Within r2SCAN+rVV10, Ag$_2$CeK$_2$Se$_4$ (#12) is found to have a shear modulus G of 18.6 GPa, a Young's modulus of 47.5 GPa, a ν of 0.28, a density of 5.22 g/cm^3, a bulk modulus B of 35.2 GPa and a universal elastic anisotropy (A$_U$) of 0.40.